We ran DFT-PBE on CsRbSe [Pnma] and found that its unit cell volume (Z = 4) is 575.6 Å³.
We ran DFT-PBEsol on chalcopyrite MgSiP2 [I-42d] and found that its unit cell volume is 331.4 Å³ and its number of atoms in the cell is 16.
We ran Tersoff (force field) on ordered Si0.5Ge0.5 [Cm] and found that its volume of the unit cell (24 atoms) is 510.6 Å³ and its volume per atom is 21.27 Å³.
When GeSiO4 [I-4] is calculated with LDA+U, the conventional cell volume is 165.9 Å³, the number of formula units Z is 2 and the volume per atom is 13.82 Å³.